Mg3Ga3N5 (space group P-1) was studied in DFT (r2SCAN), where its net magnetization equals 0.00 μ_B/atom. FrSr(BH4)3 (space group P21212) was studied in DFT (r2SCAN), where its electron band mass equals 0.76 m₀.